DFT results

1. MoCr$_{5}$Si$_{2}$ (No. 115): r2SCAN meta-GGA maximum spin moment within an atomic sphere 1.44 μ_B, mean spin-splitting energy over the uppermost 1 eV of the occupied bands 0.018 eV, avg. spin splitting (CBM to CBM + 1 eV) 0.032 eV
2. In$_{2}$Al$_{4}$N$_{3}$P$_{3}$ (No. 8): r2SCAN meta-GGA computed smallest direct gap 0.343 eV
3. Sr$_{3}$Se$_{2}$S (No. 71), electrons in the conduction band: r2SCAN+SOC thermopower at 300 K for a doping level of 1e+18 cm⁻³ -493 μV K⁻¹, thermopower at 300 K for a doping level of 1e+19 cm⁻³ -298 μV K⁻¹, thermopower at 300 K for a doping level of 1e+20 cm⁻³ -123 μV K⁻¹, thermopower at 300 K for a doping level of 1e+21 cm⁻³ -30 μV K⁻¹
4. C$_{6}$H$_{12}$N$_{6}$O$_{10}$Zn (No. 2): r2SCAN+rVV10 elastic constant C$_{11}$ 28.4 GPa, elastic constant C$_{12}$ 14.9 GPa, elastic constant C$_{13}$ 24.7 GPa, elastic constant C$_{22}$ 35.7 GPa, elastic constant C$_{23}$ 21.6 GPa, elastic constant C$_{33}$ 88.3 GPa
5. Ba$_{2}$La$_{4}$Sb$_{3}$O$_{2}$ (No. 139): r2SCAN+rVV10 DOS at E$_{F}$ with SOC 0.35 per eV per atom
6. Pb$_{3}$O$_{2}$(CO$_{3}$) (No. 62): HSE06 hybrid DFT computed minimum vertical gap between the valence and conduction bands 3.57 eV, computed E$_{g}$^SOC 3.35 eV, computed smallest direct gap including spin–orbit coupling (SOC) 3.45 eV
7. Ti2Se3 (C2/c): r2SCAN meta-GGA average QTAIM atomic volume of Ti 10.3 Å³, average QTAIM atomic volume of Se 27.4 Å³
8. SrCr$_{3}$(P$_{2}$O$_{7}$)$_{2}$ (No. 14): r2SCAN+U electron effective mass at 5° from the c axis 13 m_0